Calculated properties

Q: What does DFT (PBEsol) give for MgCdSeTe [R3m]?
A: The conduction-band effective mass is 0.12 m_0.